{"formula": "H1 Si1", "sg": "#164", "xc": "r2SCAN+rVV10", "mean electron effective mass [m_e]": 0.31}
{"formula": "aluminum titanate", "sg": "#12", "xc": "r²SCAN", "bulk modulus [GPa]": 141}
{"formula": "Pd3 S1", "sg": "#63", "case": "electrons", "xc": "r2SCAN + spin-orbit coupling", "remark": "The undoped crystal's own electrons and holes change the coefficient by 10 μV/K or more up to 10²¹ per cm³ at 300 K, up to 10²¹ at 600 K and up to 10²¹ at 900 K, and the second set's often at heavier doping and lower temperature too. Those values, of which some even have their sign reversed, hang on the overlap, and on giving electrons and holes the same relaxation time. r2SCAN can close a real gap. HSE06 gives these bands no gap", "Seebeck coefficient at 300 K (doping 1e+18 per cm³) [μV/K]": 1, "Seebeck coefficient at 300 K (doping 1e+19 per cm³) [μV/K]": 0, "Seebeck coefficient at 300 K (doping 1e+20 per cm³) [μV/K]": -1, "Seebeck coefficient at 300 K (doping 1e+21 per cm³) [μV/K]": -16}
{"formula": "C10H11F4N3O6", "sg": "#5", "xc": "r2SCAN+rVV10", "mean Bader charge (C) [e]": 1.00, "mean Bader charge (H) [e]": 0.37, "mean Bader charge (O) [e]": -1.25, "mean Bader charge (N) [e]": -1.30, "mean Bader charge (F) [e]": -0.67}
{"formula": "C3 Hf2 N1 Ta2", "sg": "#47", "case": "point defect Ta_Hf^0 (next to 4 C and 2 N), 32-atom host supercell", "xc": "HSE", "density of states within about 0.4 eV of the Fermi level [states/eV per atom]": 0.212}
{"formula": "Nb1 Rh1", "sg": "#123", "case": "point defect W_Nb, 12.5% W-doped", "xc": "TM", "density of states within about 0.4 eV of the Fermi level [states/eV per atom]": 0.779}
{"formula": "Lu2AuZn", "sg": "Pm", "xc": "r²SCAN", "formation energy [eV/atom]": -0.65}
{"formula": "Mg2Co5GaSi2", "sg": "P4/mbm", "xc": "r²SCAN", "states at the Fermi level per eV per atom of its element (Co 3d)": 0.41, "states at the Fermi level per eV per atom of its element (Ga 4s)": 0.005, "states at the Fermi level per eV per atom of its element (Ga 4p)": 0.15, "states at the Fermi level per eV per atom of its element (Si 3p)": 0.10}
{"formula": "ML Bi2Te3 on a Sc(0001) electrode", "xc": "r2SCAN+rVV10 with HSE06 band edges", "remark": "the sheet didn't stay whole; this method failed a lab check: a barrier's change between two contacts, against spectra", "hole barrier [eV]": 1.26}
{"formula": "In3 Ti5", "sg": "#65", "xc": "r²SCAN", "bulk modulus [GPa]": 101}
{"formula": "Cu1 Mn1 Rb1 Te2", "sg": "#119", "case": "uniaxial strain ε = +2.4% along [001]", "xc": "SCAN+rVV10", "net magnetic moment [μB/atom]": 1.00}
{"formula": "PrB6", "sg": "Pm-3m", "xc": "optB86b-vdW", "formation energy [eV/atom]": -0.50}
{"formula": "PTO", "sg": "#11", "xc": "r²SCAN", "electron density of states mass [m_e]": 2.9, "effective density of conduction states at 300 K [per cm³]": 1.3e+20, "distance to the next conduction band [eV]": 0.00, "hole mass [m_e]": 2.5, "hole density of states mass [m_e]": 2.8, "effective density of valence states at 300 K [per cm³]": 1.2e+20}
{"formula": "Br1 F2 Hg1 K1", "sg": "#11", "xc": "r2SCAN+rVV10", "volume [Å³/atom]": 22.5}
{"formula": "ilmenite-type CaSnO3(0001)/tetragonal Sr3Ti2O7(001) interface", "xc": "r2SCAN+rVV10 with HSE06 band edges", "valence offset (film less substrate) [eV]": -1.45, "conduction offset (film less substrate) [eV]": -0.10}
{"formula": "C1 N4 V2 W3", "sg": "#156", "xc": "PET-OMat-S (machine-learned potential)", "shear modulus (Hill average) [GPa]": 209.5, "Young's modulus (Hill average) [GPa]": 523.5, "elastic constant C11 [GPa]": 636.6, "elastic constant C12 [GPa]": 185.6, "elastic constant C13 [GPa]": 181.5, "elastic constant C33 [GPa]": 774.8}
{"formula": "Al8 Ir2 Zn3", "sg": "#65", "xc": "r²SCAN", "states at the Fermi level [per eV per atom]": 0.33}
{"formula": "LaScIrO6", "sg": "P-31c", "xc": "r²SCAN", "Curie Weiss temperature [K]": -147}
{"formula": "Ba4CaSn3O12", "sg": "Im-3m", "xc": "r²SCAN", "bulk modulus [GPa]": 123}
{"formula": "orthorhombic Ag2SiO3(001)/cubic Mg2Sn(110)", "xc": "r2SCAN+rVV10", "work of separation [J/m²]": 2.35, "shortest distance across [Å]": 2.00, "interface dipole [eV]": 0.33}
{"formula": "Al8 Cu1 Fe6 Pd1", "sg": "#123", "xc": "r2SCAN+DMFT at 600 K with a fixed double counting", "magnetic ions' share of the states at the poorer edge of the gap by DMFT, taken as 0 if there is no gap or a wide band sets it [%]": 0.00}
{"formula": "Ni1 Ru1 Ti2", "sg": "#123", "xc": "r²SCAN", "plasma frequency [eV]": 3.22, "rms Fermi velocity [×10⁵ m/s]": 3.26, "resistivity times mean free path [×10⁻¹⁶ Ω m²]": 18.5, "lowest plasma frequency [eV]": 2.91, "highest plasma frequency [eV]": 3.77, "resistivity times mean free path along best axis [×10⁻¹⁶ Ω m²]": 13.7}
{"formula": "Fe3 Pd12 Pt1", "sg": "#123", "xc": "r²SCAN", "electrons per atom (filled shells, Fe 3d)": 6.3, "band centre from the Fermi level (filled shells, Fe 3d) [eV]": -4.04, "electrons per atom (filled shells, Pd 4d)": 9.3, "band centre from the Fermi level (filled shells, Pd 4d) [eV]": -2.89, "electrons per atom (filled shells, Pt 5d)": 9.0, "band centre from the Fermi level (filled shells, Pt 5d) [eV]": -2.69}
{"formula": "Hf1 Li3 Se6 Zr2", "sg": "#162", "xc": "GGA-PBEsol", "bulk modulus [GPa]": 58}